compound  symmetry  theory  r2SCAN gap with the coupling [eV]
CuAlTeSe  Cc  r2SCAN + spin-orbit coupling  1.46
C₁₅H₁₀ClNO₄S  P-1, #2  r2SCAN + spin-orbit coupling  1.95
C₂H₂N₈O₃Pb  C2/c, #15  r2SCAN + spin-orbit coupling  3.28
ThBeAcN₃  P2₁/m, #11  r2SCAN + spin-orbit coupling  0.82
Cs4HTeCl  I4mm  r2SCAN + spin-orbit coupling  2.18
InTa2F11  Ibam  r2SCAN + spin-orbit coupling  3.16
C20H13ClS  P-1  r2SCAN + spin-orbit coupling  1.80
GaHg₂AgTe₄  I-42m, #121  r2SCAN + spin-orbit coupling  0.00